Al₂Ir₃V in P4/mmm | DFT (PBEsol) | volume of the conventional unit cell (Z = 1) 80.52 Å³ | volume per atom 13.42 Å³
In4BAs2Sb3 in Cm | PET-OMat-S+D3(BJ) (machine-learned potential) | unit-cell volume (Z = 2) 568.1 Å³
lithium metavanadate in C2/c | r2SCAN+rVV10 | cell volume (Z = 8) 399.2 Å³ | volume per atom 9.980 Å³
Ga₆CuZn₂Ti₃ in C2/m | hybrid DFT (HSE06) | volume of the unit cell 355.5 Å³ | number of atoms in the cell 24 | volume per atom 14.81 Å³
C₄H₁₁GaN₂S₂ in P2₁/c | r2SCAN+rVV10 | cell volume (80 atoms) 776.8 Å³ | volume per atom 9.710 Å³
Al₃Cu₂La in P6/mmm | DFT (r2SCAN) | volume of the conventional unit cell (6 atoms) 105.7 Å³
Al₇Zn₁₆Ag₇Tl₂Te₃₂ in Cm | HSEsol | unit cell volume (128 atoms) 3756 Å³
Sn₅AuGe in R3m | DFT (r2SCAN) | unit cell volume (hexagonal axes, 21 atoms) 640.1 Å³
ZnBaSi in P-6m2 | DFT (PBEsol) | volume of the conventional unit cell (3 atoms) 76.98 Å³
Al₂ZnIr₂ in P-3m1 | DFT (r2SCAN) | conventional cell volume (5 atoms) 77.30 Å³
CdAl₂Pd₉ in P-3m1 | DFT-LDA | unit-cell volume (12 atoms) 172.2 Å³
ReTeSe in F-43m | DFT (r2SCAN) | unit-cell volume 1089 Å³ | number of atoms in the cell 48 | volume per atom 22.69 Å³
perovskite magnesium metagermanate in Pnma | r2SCAN+rVV10 | unit cell volume 182.1 Å³ | number of atoms in the cell 20
weberite-type TaSm₃O₇ in Cmcm | hybrid DFT (HSE06) | cell volume 614.2 Å³ | number of atoms in the cell 44
Zr5NbFe3Zn3 in Cmm2 | SevenNet-0 (machine-learned potential) | unit cell volume (24 atoms) 405.1 Å³ | volume per atom 16.88 Å³
ZnMgGe₄O₁₀ in Amm2 | SevenNet-0 (machine-learned potential) | volume of the unit cell 354.7 Å³ | number of formula units Z 2
Rh₃Ce in Pm-3m | BEEF-vdW | conventional cell volume (4 atoms) 68.44 Å³
Cr₂NbC₂ in Cmcm | DFT (r2SCAN) | unit cell volume (Z = 4) 219.4 Å³
Y4BiSb3 in Cmmm | DFT (r2SCAN) | unit cell volume (16 atoms) 485.6 Å³ | volume per atom 30.35 Å³
Ni₂VNb in Imma | r2SCAN+rVV10 | unit cell volume 208.2 Å³ | number of formula units Z 4
Zn₃Pt₂Na in P6/mmm | DFT (r2SCAN) | unit cell volume (6 atoms) 103.0 Å³ | volume per atom 17.17 Å³
AlInCaF₆ in P312 | DFT-LDA | conventional cell volume 141.8 Å³ | number of formula units Z 1
BaPtNi in Imma | r2SCAN+rVV10 | volume of the unit cell 231.1 Å³ | number of atoms in the cell 12
Zr2TiVN4 in R-3m | DFT (r2SCAN) | volume of the conventional unit cell (hexagonal axes) 258.5 Å³ | number of formula units Z 3 | volume per atom 10.77 Å³
Co₁₀MoTa in R-3 | SevenNet-l3i5 (machine-learned potential) | unit cell volume (hexagonal axes, Z = 3) 418.2 Å³
Sn₂InAu₂Sb in P-4m2 | OFR2 | unit cell volume (6 atoms) 148.4 Å³ | volume per atom 24.74 Å³
carbon dioxide in P6₂22 | DFT (PBEsol) | unit cell volume (Z = 3) 73.27 Å³ | volume per atom 8.141 Å³
Sn₂Rh in Fm-3m | OFR2 | conventional cell volume (Z = 4) 253.0 Å³ | volume per atom 21.08 Å³
AgLaPb₂S₄ in Cmcm | r2SCAN+rVV10 | cell volume V (Z = 4) 793.9 Å³
Rh₅La₆ in P-31c | DFT (r2SCAN) | cell volume V 593.6 Å³ | number of atoms in the cell 22
BiAlB₂O₆ in C2 | DFT (r2SCAN) | conventional cell volume 269.6 Å³ | number of atoms in the cell 20 | volume per atom 13.48 Å³
In₂Ir₂Ca in Fmmm | DFT (PBEsol) | conventional cell volume 424.6 Å³ | number of atoms in the cell 20 | volume per atom 21.23 Å³